Compound  Space group  Theory  Energy of formation [eV/atom]
Au5Zn4Ge  P4/mmm  PBEsol  -0.15
MgHg4STe4  I-4m2  MACE-MPA-0 (machine-learned potential)  -0.30